Calculated properties

r2SCAN predicts that MgCdAs$_{4}$ [F222] has a unit cell volume (24 atoms) of 595.3 Å³.

r2SCAN predicts that CoSe [P-3m1] has a unit-cell volume (Z = 2) of 87.64 Å³ and a volume per atom of 21.91 Å³.

MACE-MPA-0 (machine-learned potential) predicts that BaIrS2 [Cmcm] has a volume of the conventional unit cell of 393.0 Å³, a number of formula units Z of 4 and a volume per atom of 24.56 Å³.

r2SCAN gives CsHgN$_{3}$O$_{6}$ [R3] a unit cell volume (hexagonal axes, 33 atoms) of 511.9 Å³.

r²SCAN+rVV10 predicts that Hg$_{4}$AsSeBr [R3m] has a unit cell volume (hexagonal axes) of 642.4 Å³, a number of atoms in the cell of 21 and a volume per atom of 30.59 Å³.

rev-vdW-DF2 gives GeO (germanous oxide) [P4/nmm] a conventional cell volume of 57.04 Å³, a number of atoms in the cell of 4 and a volume per atom of 14.26 Å³.

r2SCAN gives Sr2Ca3Al3 [I4cm] a cell volume (32 atoms) of 1086 Å³.

r2SCAN predicts that Cs$_{2}$TlZn$_{3}$F$_{12}$ [R$\bar{3}$m] has a cell volume (hexagonal axes) of 881.8 Å³ and a number of atoms in the cell of 54.